[BEEF-vdW] monoclinic ordered Hf₀.₅Ti₀.₅Se₂ (C2/m): volume of the unit cell (12 atoms) = 310.5 Å³
[SevenNet-0 (machine-learned potential)] wolframite-type magnesium tungstate (P2/c): volume of the unit cell (Z = 2) = 137.8 Å³
[r2SCAN] rhombohedral FrBaF₃ (R3c): volume of the unit cell (hexagonal axes, Z = 6) = 761.3 Å³
[r2SCAN] trigonal CaZnO₂ (P3₁21): volume of the conventional unit cell (Z = 3) = 164.9 Å³, volume per atom = 13.74 Å³
[TM] cubic Mg₄Se₃O (P4̄3m): conventional cell volume (8 atoms) = 171.5 Å³
[rev-vdW-DF2] monoclinic HfPtSe₄ (P2/m): volume of the unit cell (6 atoms) = 139.0 Å³, volume per atom = 23.16 Å³
[MACE-MPA-0 (machine-learned potential)] Mg3Zn5Te8 (Pm): unit cell volume (16 atoms) = 506.8 Å³
[r2SCAN+U+rVV10] RbCo2CrCl8 (R-3): volume of the conventional unit cell (hexagonal axes) = 864.0 Å³, number of atoms in the cell = 36, volume per atom = 24.00 Å³
[r2SCAN] triclinic Mg₂ZnCd₃Se₄Te₂ (P1): conventional cell volume (Z = 1) = 347.5 Å³
[vdW-DF3-opt2] ZrCl (P-3m1): unit cell volume (Z = 2) = 87.12 Å³, volume per atom = 21.78 Å³
[LDA] orthorhombic Y₂AsSe (Pmmn): unit cell volume (Z = 2) = 182.1 Å³, volume per atom = 22.76 Å³
[r2SCAN] tetragonal Ag₂Au₅Zn₂In (P4/mbm): unit cell volume = 357.6 Å³, number of formula units Z = 2
[r2SCAN+U] monoclinic Pb₂CoTaO₆ (C2/m): conventional cell volume = 253.6 Å³, number of formula units Z = 2
[PET-OMat-S (machine-learned potential)] trigonal InGa₂SbAs₂ (P3m1): volume of the conventional unit cell = 167.2 Å³, number of formula units Z = 1, volume per atom = 27.87 Å³
[PBEsol] orthorhombic NiIr₃Co₄ (C222) (remark: doubtful: it relaxed to a cell whose proportions differ from the given one's by over 8%): cell volume = 188.6 Å³, number of atoms in the cell = 16
[HSE06+D3] rhombohedral Bi₂TeSe₂ (R3̄m): unit-cell volume (hexagonal axes) = 864.9 Å³, number of atoms in the cell = 30
[r2SCAN] hexagonal Mo₂GeC (P6₃/mmc): unit-cell volume = 106.2 Å³, number of formula units Z = 2
[PBE] monoclinic MgCd₂Zn₂CoO₆ (Cm): volume of the unit cell = 327.5 Å³, number of atoms in the cell = 24
[r2SCAN+rVV10] rhombohedral Li₆CdPb (R3̄m): unit cell volume (hexagonal axes) = 436.8 Å³, number of atoms in the cell = 24
[r2SCAN] CsRb2K(TeO3)2 (P321): conventional cell volume = 283.8 Å³, number of atoms in the cell = 12
[LDA] tetragonal Au₂PtIn (I4/mmm): volume of the conventional unit cell (Z = 2) = 135.2 Å³, volume per atom = 16.90 Å³
[LDA] tetragonal Ba₂RuHgN (P4/mmm): conventional cell volume = 119.7 Å³, number of formula units Z = 1
[HSE06] orthorhombic Cs₂TlSb (Imm2): volume of the unit cell = 373.1 Å³, number of atoms in the cell = 8
[r2SCAN+rVV10] rhombohedral NaLa₆FeI₁₂ (R3̄): conventional cell volume (hexagonal axes) = 2452 Å³, number of atoms in the cell = 60